1. rhombohedral antimony telluride, mobile electrons: r2SCAN + spin-orbit coupling (remark: The undoped crystal's own electrons and holes change the coefficient by 10 μV/K or more up to 10¹⁸ per cm³ at 300 K, up to 10¹⁹ at 600 K and up to 10²⁰ at 900 K, and the second set's often at heavier doping and lower temperature too. Those values, of which some even have their sign reversed, hang on the gap, and on giving electrons and holes the same relaxation time. r2SCAN usually makes a gap too narrow. HSE06 gives these bands a gap of 0.04 eV) (PF/τ)_max (300 K) 13 ×10¹⁰ W/(m K² s), (PF/τ)_max (600 K) 47 ×10¹⁰ W/(m K² s)
2. FeTi(PO₄)₂ (P2₁/m, No. 11): HSE06 hybrid DFT maximum absolute site-projected moment within Fe spheres 3.39 Bohr magnetons